Compound & Space group & Theory & Result \\
\hline
monoclinic Na$_2$LaCeTi$_4$O$_{12}$ & #5 & r²SCAN+U & volume of the unit cell 459.2 Å³; number of atoms in the cell 40 \\
BaCa3P4As4 & Cm & r2SCAN & volume of the unit cell 565.2 Å³; number of atoms in the cell 24 \\
orthorhombic EuInCl$_3$ & #63 & r²SCAN+rVV10 & volume of the unit cell 590.2 Å³; number of formula units Z 4 \\
orthorhombic NiMnF$_8$ & #18 & r²SCAN+rVV10 & volume of the unit cell 215.6 Å³; number of atoms in the cell 20 \\
PtNb2Se6 & C2/m & r²SCAN+D3(BJ) & volume of the unit cell 395.6 Å³; number of atoms in the cell 18 \\
α-quartz GeO$_2$ & #154 & rigid-ion Morse (force field) & volume of the unit cell 149.6 Å³; number of formula units Z 3 \\
TaCuSi2 & P4/nmm & MS-B86bl & volume of the unit cell 110.7 Å³; number of formula units Z 2 \\
tetragonal Ag$_2$CuInSe$_4$ & #121 & PBEsol & volume of the unit cell 352.8 Å³; number of atoms in the cell 16; volume per atom 22.05 Å³ \\